DFT results

PBEsol gives cubic MnTiF6 (manganese(II) hexafluorotitanate) (Fm-3m, no. 225) a unit cell volume of 493.7 Å³, a number of formula units Z of 4 and a volume per atom of 15.43 Å³.

PBEsol gives tetragonal Hf4TaN4H (I4/m, no. 87) a unit cell volume of 221.6 Å³ and a number of atoms in the cell of 20.

PBE predicts that cubic perovskite KPbCl3 has a unit cell volume of 184.3 Å³, a number of atoms in the cell of 5 and a volume per atom of 36.85 Å³.

r2SCAN+SOC gives orthorhombic ZrNbSb (Fmmm, no. 69) a unit cell volume (24 atoms) of 508.8 Å³.

MACE-MPA-0 (machine-learned potential) predicts that rhombohedral Sc2InS (R3m, no. 160) has a unit cell volume (hexagonal axes) of 253.6 Å³, a number of atoms in the cell of 12 and a volume per atom of 21.13 Å³.

r2SCAN gives Ni6SiB2 (Immm) a unit cell volume (36 atoms) of 336.6 Å³.

r2SCAN predicts that orthorhombic BaCaPd4Zn4 (Cmmm, no. 65) has a unit cell volume of 399.0 Å³ and a number of formula units Z of 2.

r2SCAN+D3(BJ) gives Zr3Te2Se (C2/m) a unit cell volume of 569.9 Å³ and a number of atoms in the cell of 24.

PET-OMAD-S (machine-learned potential) predicts that HfInN2 (P4/mmm) has a unit cell volume of 48.74 Å³, a number of formula units Z of 1 and a volume per atom of 12.18 Å³.

rev-vdW-DF2 predicts that tetragonal NaCuBi2O2S2 (P-4m2, no. 115) has a unit cell volume of 137.5 Å³ and a number of atoms in the cell of 8.

PBEsol gives triclinic Cu2SnSiF12 (P-1, no. 2) (remark: doubtful) a unit cell volume of 195.2 Å³ and a number of formula units Z of 1.

CAM-B3LYP predicts that ScNi2TaO6 (R3) has a unit cell volume (hexagonal axes) of 326.0 Å³, a number of atoms in the cell of 30 and a volume per atom of 10.87 Å³.

r2SCAN predicts that monoclinic Ca2H(BH4)3 (Cm, no. 8) has a unit cell volume (Z = 2) of 327.2 Å³.

AM05 predicts that cubic Cu4Si (Im-3m, no. 229) has a unit cell volume of 146.8 Å³ and a number of formula units Z of 2.

PBEsol predicts that tetragonal Ti2PtCu (P4/mmm, no. 123) has a unit cell volume of 58.68 Å³ and a number of atoms in the cell of 4.

PBE predicts that GeSi7 (Pm) has a unit cell volume of 334.2 Å³ and a number of formula units Z of 2.

PBE predicts that B2 ZnSc (Pm-3m, no. 221) has a unit cell volume (2 atoms) of 37.73 Å³.

TM predicts that C54-titanium disilicide has a unit cell volume of 329.9 Å³, a number of formula units Z of 8 and a volume per atom of 13.75 Å³.

SevenNet-l3i5 (machine-learned potential) predicts that zinc-blende SiGe (F-43m) has a unit cell volume (8 atoms) of 174.9 Å³.

PET-MAD-S 1.6 (machine-learned potential) gives orthorhombic ZrHfGe2 (Pmmn, no. 59) a unit cell volume of 149.9 Å³ and a number of formula units Z of 2.

r2SCAN gives tetragonal U2RhC2 (I4/mmm, no. 139) a unit cell volume (Z = 2) of 152.1 Å³.

vdW-DF-cx predicts that CuC2N2S2 (P-1) has a unit cell volume (7 atoms) of 116.7 Å³.

SevenNet-l3i5+D3(BJ) (machine-learned potential) predicts that trigonal Al4TeSe2S (P3m1, no. 156) has a unit cell volume (8 atoms) of 205.2 Å³ and a volume per atom of 25.65 Å³.

PBEsol gives LaNiO3 (C2/c) a unit cell volume of 218.6 Å³ and a number of formula units Z of 4.